Calculations on Ca-ended CaZrO3(010) covered by Rh(001) with r2SCAN+rVV10 with HSE06 band edges yield a Schottky barrier height for electrons of 2.51 eV.
Calculations on the neutral Sn self-interstitial (Sn(i)) in Ge5 Sn1 (P-3m1, #164) (36-atom cell, Sn-rich) with DFT-HSE06 (remark: doubtful: it includes the strain energy of another functional's geometry) yield an energy of formation of 2.32 eV.
Calculations on Fe on Y's site in Y2S3 (Pnma) (site 4c at 0.01 0.25 0.19) with r2SCAN with HSE06 band edges yield a ZPL of the conduction-band-to-defect transition (initial charge state +2) of 0.85 eV, a reorganization energy for electron capture by the q = +2 defect of 0.51 eV, an average phonon energy ⟨ħω⟩ for electron trapping at a defect of charge +2 of 28 meV and a classical barrier for nonradiative electron capture in the +2 charge state of 0.06 eV.
With r2SCANh, we obtain for Ca2 N4 Se1 Sr6 (R3m, #160) (+0.8% biaxial strain in the (0001) plane) a calculated electronic band gap of 0.90 eV.